We ran SCAN on intermetallic La2Au2MgSn [P3m1, no. 156] and found that its cell volume V is 156.3 Å³, its number of atoms in the cell is 6 and its volume per atom is 26.04 Å³.
When intermetallic MnFe3Pd4 [I4/mmm, no. 139] is calculated with GGA-PBE, the unit cell volume (16 atoms) is 225.4 Å³.
When the lithium cobalt fluoride Li4CoF7 [F-43m, no. 216] is calculated with SevenNet-0 (machine-learned potential), the unit cell volume is 593.1 Å³ and the number of atoms in the cell is 48.
We ran r²SCAN on the strontium copper nickel arsenide SrCuNiAs2 [I-4m2, no. 119] and found that its unit-cell volume is 184.6 Å³, its number of formula units Z is 2 and its volume per atom is 18.46 Å³.
We ran HSE on tetragonal BaCN2 and found that its volume of the unit cell is 261.6 Å³ and its number of atoms in the cell is 16.
We ran PBE+U on V2Sb2Fe2O9 [P21/c] and found that its unit cell volume (30 atoms) is 419.4 Å³.
When the gold gallium chloride AuGaCl4 [P-42c, no. 112] is calculated with r²SCAN, the unit cell volume (Z = 2) is 346.2 Å³ and the volume per atom is 28.85 Å³.
We ran r²SCAN on AsNOTh2 [P3m1, no. 156] and found that its unit-cell volume is 99.70 Å³ and its number of atoms in the cell is 5.
When intermetallic TaNiCuAl [F-43m, no. 216] is calculated with mBEEF, the cell volume (Z = 4) is 211.0 Å³.
When NaAc2FeSe6 [Fm-3m] is calculated with PET-OMat-S (machine-learned potential), the volume of the conventional unit cell is 999.4 Å³, the number of atoms in the cell is 40 and the volume per atom is 24.98 Å³.
We ran GGA-PBEsol on FH3HgMg [Amm2, no. 38] and found that its unit cell volume is 142.7 Å³ and its number of atoms in the cell is 12.
We ran PET-OMAD-S (machine-learned potential) on hexagonal B2Mg and found that its unit cell volume is 28.44 Å³ and its number of formula units Z is 1.